At the r2SCAN meta-GGA level, Zr3Rh2Ga4 [P-6] shows an ε_2 at 3 eV excluding the intraband (Drude) term of 16 and an ε_2 at 5 eV excluding the intraband (Drude) term of 10. At the GW (G0W0@HSE06) level, Ba2 Br1 In1 O3 [P4/nmm, No. 129] ((001) plane strained biaxially by -1%) shows a calculated minimum direct band gap of 4.456 eV. At the HSE06 hybrid DFT level, Br2 C2 N2 O2 [P21/c, No. 14] shows a calculated direct band gap of 3.67 eV. At the r²SCAN+rVV10 level, potassium phosphide (10-10) with a Ti3Ge (101) overlayer shows a shortest distance across the interface of 2.39 Å and an interface dipole (ID) of 2.15 eV.